Computed values

Task: estimate the r²SCAN+U result for Ca2CoRhO6 [P-1, #2].
Answer: total spin moment 0.00 μB per formula unit

Q: What does GGA-PBEsol give for ThNTe [P4/nmm, #129]?
A: The total spin moment is 0.00 μB per formula unit.

Task: estimate the r²SCAN result for InTiSbO6 [P312, #149].
Answer: total spin moment 0.00 μB per formula unit

Task: estimate the r²SCAN result for Rh6IrB3 [Cmc21, #36].
Answer: total spin moment 0.00 μB per formula unit

Q: What does r²SCAN+U give for TiV2O7 [C2]?
A: The total spin moment is 0.00 μB per formula unit.

Q: What does HSEsol give for K2P3 [Fmmm]?
A: The total spin moment is 0.00 μB per formula unit.

Q: What does rev-vdW-DF2 give for CrVO3 [R3c, #161] (remark: other calculations of this phase find no net moment)?
A: The total spin moment is 5.02 μB per formula unit.

Task: estimate the r²SCAN result for ZrSiO [P4/nmm, #129].
Answer: total spin moment 0.00 μB per formula unit

Q: What does r²SCAN give for zirconium germanate [I41/a, #88]?
A: The total spin moment is 0.00 μB per formula unit.

Task: estimate the r²SCAN result for AuAlSe2 [I-42d].
Answer: total spin moment 0.00 μB per formula unit

Q: What does GGA-PBEsol give for Nb4N5 [I4/m]?
A: The total spin moment is 0.00 μB per formula unit.

Q: What does r²SCAN give for SrMn4O8 [R-3m]?
A: The total spin moment is 14.00 μB per formula unit.

Q: What does HSE give for Mn2CSb [P63/mmc, #194] (remark: another spin order may be lower)?
A: The total spin moment is 8.19 μB per formula unit.

Q: What does GGA-PBE give for Li2Co12As7 [P-6, #174] (remark: another spin order may be lower)?
A: The total spin moment is 1.70 μB per formula unit.

Task: estimate the r²SCAN+D3(BJ) result for GeTiTe3 [R-3] (remark: another spin order may be lower).
Answer: total spin moment 0.55 μB per formula unit

Q: What does GGA-PBEsol give for FeCoPt2B2 [Fmm2] (remark: another spin order may be lower)?
A: The total spin moment is 3.50 μB per formula unit.